ZrTi2NiIr2Al3 (Amm2)
functional: r2SCAN meta-GGA
reflectance dip wavelength: 480 nm
R_min at the reflectivity dip: 50 %

SrAl2H2 (P-3m1)
functional: r2SCAN meta-GGA
reflectance dip wavelength: 510 nm
R_min at the reflectivity dip: 42 %

tetragonal Ca₂PdCu₃Sn₄ (P-4m2)
functional: r2SCAN meta-GGA
reflectance dip wavelength: 500 nm
R_min at the reflectivity dip: 36 %

tetragonal Y₂HfIr₄Ga₃ (P-4m2)
functional: r2SCAN meta-GGA
reflectance dip wavelength: 530 nm
R_min at the reflectivity dip: 45 %

Sr3Zn2Ga3 (Cmcm)
functional: r2SCAN meta-GGA
reflectance dip wavelength: 400 nm
R_min at the reflectivity dip: 47 %

orthorhombic CaCuP₂ (Fmm2)
functional: r2SCAN meta-GGA
reflectance dip wavelength: 490 nm
R_min at the reflectivity dip: 30 %

orthorhombic Y₂Pd₃ (Immm)
functional: r2SCAN meta-GGA
reflectance dip wavelength: 420 nm
R_min at the reflectivity dip: 41 %

tetragonal NiRhP (P4/nmm)
functional: r2SCAN meta-GGA
reflectance dip wavelength: 440 nm
R_min at the reflectivity dip: 45 %

tetragonal TiRhGa₅ (P4/mmm)
functional: r2SCAN meta-GGA
reflectance dip wavelength: 450 nm
R_min at the reflectivity dip: 48 %

Co2C (Pnnm)
functional: r2SCAN meta-GGA
reflectance dip wavelength: 480 nm
R_min at the reflectivity dip: 48 %

cubic Pt₄AuSe₈ (F-43m)
functional: r2SCAN meta-GGA
reflectance dip wavelength: 660 nm
R_min at the reflectivity dip: 39 %

tetragonal AcOs₂Si₂ (I4/mmm)
functional: r2SCAN meta-GGA
reflectance dip wavelength: 620 nm
R_min at the reflectivity dip: 35 %

hexagonal DyPtIn (P-62m)
functional: r2SCAN meta-GGA
reflectance dip wavelength: 720 nm
R_min at the reflectivity dip: 44 %

Ti4AsTe5 (C2/m)
functional: r2SCAN meta-GGA
reflectance dip wavelength: 560 nm
R_min at the reflectivity dip: 34 %

Sr2ScRh4As3 (P-4m2)
functional: r2SCAN meta-GGA
reflectance dip wavelength: 560 nm
R_min at the reflectivity dip: 41 %

rhombohedral YCmO₄ (R-3m)
functional: r2SCAN meta-GGA
reflectance dip wavelength: 460 nm
R_min at the reflectivity dip: 12 %

tetragonal K₈BaSe₆ (I-42m)
functional: r2SCAN+rVV10
reflectance dip wavelength: 560 nm
R_min at the reflectivity dip: 9 %

orthorhombic CaAuGa₂ (Cmcm)
functional: r2SCAN meta-GGA
reflectance dip wavelength: 690 nm
R_min at the reflectivity dip: 54 %

tetragonal Ca₅Au₄Ge (P4/mmm)
functional: r2SCAN meta-GGA
reflectance dip wavelength: 410 nm
R_min at the reflectivity dip: 37 %

LaScSe2 (R-3m)
functional: r2SCAN meta-GGA
reflectance dip wavelength: 430 nm
R_min at the reflectivity dip: 10 %

rhombohedral YScO₂ (R-3m)
functional: r2SCAN meta-GGA
reflectance dip wavelength: 420 nm
R_min at the reflectivity dip: 10 %

orthorhombic ScCoIr₂B₂ (Cmmm)
functional: r2SCAN meta-GGA
reflectance dip wavelength: 470 nm
R_min at the reflectivity dip: 47 %

tetragonal Sr₂MgAl₃Ge₄ (P-4m2)
functional: r2SCAN meta-GGA
reflectance dip wavelength: 650 nm
R_min at the reflectivity dip: 43 %

hexagonal Sc₆VBi₂ (P-62m)
functional: r2SCAN meta-GGA
reflectance dip wavelength: 480 nm
R_min at the reflectivity dip: 39 %